Computed values

We ran PET-OMat-S (machine-learned potential) on chalcopyrite LiGaTe2 and found that its cell volume (16 atoms) is 492.5 Å³. We ran PET-OMat-S (machine-learned potential) on InGaTa2O8 (space group Cm, monoclinic) and found that its cell volume is 331.8 Å³ and its number of formula units Z is 2. When CsKGeF6 (space group P6_3mc, hexagonal) is calculated with DFT (r2SCAN), the cell volume is 305.8 Å³ and the number of formula units Z is 2. We ran DFT (PBEsol) on HfSn2SiO8 (space group C2/m, monoclinic) and found that its cell volume (24 atoms) is 265.5 Å³. When K2SrCd2Te4 (space group C2/m) is calculated with DFT (PBEsol), the cell volume is 630.7 Å³, the number of formula units Z is 2 and the volume per atom is 35.04 Å³. When BeZnHg4S2Se4 (space group Cm, monoclinic) is calculated with DFT (PBEsol), the cell volume is 577.7 Å³, the number of atoms in the cell is 24 and the volume per atom is 24.07 Å³. When BaSi2B2O8 (space group P-3, trigonal) is calculated with DFT (r2SCAN), the cell volume is 158.0 Å³ and the number of atoms in the cell is 13. When TlCoVO4 (space group Cm, monoclinic) is calculated with PBE+U, the cell volume is 353.9 Å³ and the number of formula units Z is 4. When Sr2ZrPbO6 (space group P4/mmm, tetragonal) is calculated with DFT (PBE), the cell volume (Z = 1) is 150.5 Å³. We ran DFT (LDA) on Ge2Si3C3 (space group P3m1) and found that its cell volume is 98.72 Å³, its number of atoms in the cell is 8 and its volume per atom is 12.34 Å³. We ran hybrid DFT (HSE06) on LaBiAl2O6 (space group R3, rhombohedral) and found that its cell volume (hexagonal axes) is 326.4 Å³ and its number of atoms in the cell is 30. We ran DFT (r2SCAN) on K2PdI2Br4 (space group Imm2, orthorhombic) and found that its cell volume is 606.4 Å³ and its number of formula units Z is 2.